DFT results

crystal  symmetry  system  theory  remark  result
α-ZrI2  P21/m, monoclinic  Zr vacancy defect (Vac_Zr), 2e site (0.69, 0.25, 0.0)  r²SCAN+rVV10 with HSE06 band edges  further charges may be stable  (0/-) acceptor level above the valence band 0.56 eV; (0/-) acceptor level below the conduction band 0.09 eV
C10H20MgO12  P-1  at 0.5 GPa  HLE17  -  me* 2.64 m₀
CsBiSe2  R-3m  -  r²SCAN+rVV10  -  energy offset between the first and second valence bands 0.39 eV
Sr5Ge5Si2  C2/m, monoclinic  -  r2SCAN  -  plasma frequency ωp 2.86 eV; square root of the mean-square Fermi velocity 5.27 ×10⁵ m/s; ρ·λ 33.9 ×10⁻¹⁶ Ω m²; ωp,min 1.29 eV; Drude plasma energy (maximum over directions) 4.44 eV; resistivity–mean free path product along the best axis 15.1 ×10⁻¹⁶ Ω m²